Co5Ir (space group #123)
functional: MACE-MPA-0 (machine-learned potential)
unit cell volume: 69.89 Å³
number of atoms in the cell: 6
volume per atom: 11.65 Å³

Np2I8Br (space group #1)
functional: r2SCAN+rVV10
cell volume: 449.1 Å³
number of formula units Z: 1
volume per atom: 40.83 Å³

Li2CdGe3 (space group #156)
functional: r²SCAN
unit-cell volume: 113.7 Å³
number of formula units Z: 1
volume per atom: 18.95 Å³

Ca2NiIrO6 (space group P21/c)
functional: r²SCAN
unit cell volume (Z = 2): 224.6 Å³